iron palladium telluride (Fe₄Pd₁₅Te) (space group P4/mmm)
functional: DFT (r2SCAN)
mean Bader basin volume (Fe): 10.8 Å³
mean Bader basin volume (Pd): 15.7 Å³
mean Bader basin volume (Te): 19.1 Å³

ZrMoO4 (space group C2/m)
functional: r²SCAN+U
mean Bader basin volume (Zr): 10.1 Å³
mean Bader basin volume (Mo): 10.9 Å³
mean Bader basin volume (O): 13.2 Å³

rubidium tetrafluoroaurate (space group I4/mcm)
functional: DFT (r2SCAN)
mean Bader basin volume (Rb): 25.4 Å³
mean Bader basin volume (Au): 19.0 Å³
mean Bader basin volume (F): 16.4 Å³

InBi₂S₄F (space group C2/m)
functional: DFT (r2SCAN)
mean Bader basin volume (Bi): 22.9 Å³
mean Bader basin volume (In): 14.9 Å³
mean Bader basin volume (S): 27.3 Å³
mean Bader basin volume (F): 17.1 Å³

rubidium dysprosium holmium oxide (Rb₃Dy₂HoO₆) (space group C2/m)
functional: DFT (r2SCAN)
mean Bader basin volume (Rb): 22.8 Å³
mean Bader basin volume (Dy): 13.9 Å³
mean Bader basin volume (Ho): 13.5 Å³
mean Bader basin volume (O): 15.7 Å³

intermetallic HfNiPdPt (space group Pmmm)
functional: DFT (r2SCAN)
mean Bader basin volume (Hf): 11.9 Å³
mean Bader basin volume (Ni): 12.4 Å³
mean Bader basin volume (Pd): 16.2 Å³
mean Bader basin volume (Pt): 19.2 Å³

PbP₂O₆ (space group P2₁/c)
functional: DFT (r2SCAN)
mean Bader basin volume (Pb): 21.8 Å³
mean Bader basin volume (P): 2.9 Å³
mean Bader basin volume (O): 16.3 Å³

intermetallic ScZrPt₂ (space group Cmcm)
functional: DFT (r2SCAN)
mean Bader basin volume (Sc): 9.8 Å³
mean Bader basin volume (Zr): 13.7 Å³
mean Bader basin volume (Pt): 25.1 Å³